Calculations on crystalline Cu$_3$Pt on an a-HfO$_2$ substrate, interfacial oxygen 4.5 nm⁻² with r2SCAN (remark: a learned potential made the glass) yield a work function of the separated electrode of 6.293 eV and a rigid work of separation of 2.364 J m-2.